Simulation summary

r²SCAN predicts that Ba₃Ag₄Al₂ (C2/m) has a unit cell volume of 529.0 Å³ and a number of atoms in the cell of 18.
r²SCAN gives Pd₃B₂ (R3̄c) a unit cell volume (hexagonal axes, 30 atoms) of 357.3 Å³ and a volume per atom of 11.91 Å³.
DFT-LDA gives 1T-niobium ditelluride (P3̄m1) a unit cell volume (Z = 1) of 73.32 Å³.
GGA-PBE gives chalcopyrite AgInS2 (I-42d) a unit cell volume of 404.0 Å³ and a number of atoms in the cell of 16.
r²SCAN+D3 predicts that YBCO-124 (Ba2YCu4O8) has a unit cell volume (30 atoms) of 397.8 Å³ and a volume per atom of 13.26 Å³.
r²SCAN predicts that K₂Zn₂BeO₄ (Cc) has a unit cell volume (Z = 4) of 463.0 Å³ and a volume per atom of 12.86 Å³.
HSE predicts that NaLiS (P4/nmm) has a unit cell volume (Z = 2) of 104.5 Å³.
r²SCAN predicts that InGa₃PNAs₂ (Pmm2) has a unit cell volume (8 atoms) of 160.2 Å³.
r²SCAN predicts that platinum diphosphide (Pnnm) has a unit cell volume (6 atoms) of 96.36 Å³.
r²SCAN+rVV10, at 300 K with vibrations gives cesium thiocyanate (Pnma) a unit cell volume of 423.7 Å³ and a number of atoms in the cell of 16.
vdW-DF-cx predicts that hcp palladium (P6₃/mmc) has a unit cell volume of 29.52 Å³, a number of atoms in the cell of 2 and a volume per atom of 14.76 Å³.
SevenNet-0 (machine-learned potential) gives TiMoCN (R3m) a unit cell volume (hexagonal axes) of 120.2 Å³, a number of formula units Z of 3 and a volume per atom of 10.01 Å³.
r²SCAN+U predicts that CsAgFeF₆ (C2/c) has a unit cell volume (Z = 4) of 616.7 Å³.
GGA-PBEsol predicts that ZrNiSi₂ (Cmcm) has a unit cell volume of 229.6 Å³, a number of atoms in the cell of 16 and a volume per atom of 14.35 Å³.
r²SCAN gives BaAu₂Ge₂ (I4/mmm) a unit cell volume of 232.9 Å³ and a number of formula units Z of 2.
r²SCAN+rVV10 predicts that Ac₂MnO₄ (I4/mmm) has a unit cell volume (Z = 2) of 225.8 Å³.
r²SCAN gives potassium arsenite (Pbcm) a unit cell volume (16 atoms) of 288.2 Å³.
DFT-LDA predicts that CaInAlCl₅F (P1) has a unit cell volume (Z = 1) of 210.5 Å³ and a volume per atom of 23.39 Å³.
r²SCAN predicts that YNb₃O₆ (P6̄2m) has a unit cell volume (10 atoms) of 127.8 Å³.
r²SCAN predicts that BeMoO4 (I-4) has a unit cell volume (12 atoms) of 229.2 Å³ and a volume per atom of 19.10 Å³.
r²SCANh predicts that Mg14CdZnO16 (P4/mmm) has a unit cell volume of 305.3 Å³ and a number of formula units Z of 1.
MACE-MPA-0 (machine-learned potential) predicts that MnCu2Ga (F-43m) has a unit cell volume of 212.4 Å³, a number of formula units Z of 4 and a volume per atom of 13.27 Å³.
SevenNet-0 (machine-learned potential) predicts that Cd₂ZrO₄ (Imma) has a unit cell volume (28 atoms) of 415.5 Å³.
GGA-PBEsol gives KHgAs3O6 (R3) a unit cell volume (hexagonal axes, Z = 3) of 637.0 Å³.
SevenNet-l3i5 (machine-learned potential) gives lanthanum ferrite (R3̄c) a unit cell volume (hexagonal axes) of 375.1 Å³, a number of formula units Z of 6 and a volume per atom of 12.50 Å³.
DFT-LDA gives V₂Al (Cmcm) a unit cell volume (Z = 4) of 157.7 Å³.
r²SCAN0 gives potassium hexafluorotantalate (P312) a unit cell volume (Z = 1) of 151.8 Å³.
r²SCAN gives Ni₄CuGa₃ (Im3̄m) a unit cell volume of 185.8 Å³, a number of formula units Z of 2 and a volume per atom of 11.61 Å³.
r²SCAN predicts that Ba₂PtNiO₆ (Fm3̄m) has a unit cell volume (40 atoms) of 520.8 Å³ and a volume per atom of 13.02 Å³.
GGA-PBEsol predicts that Pb₂Zn₃S₄Se (Imm2) has a unit cell volume of 495.9 Å³, a number of formula units Z of 2 and a volume per atom of 24.80 Å³.
HSE predicts that Pt₂NiSi₃ (R3m) has a unit cell volume (hexagonal axes) of 273.8 Å³ and a number of atoms in the cell of 18.
r²SCAN predicts that FePt₂Au (R3̄m) has a unit cell volume (hexagonal axes) of 183.0 Å³ and a number of atoms in the cell of 12.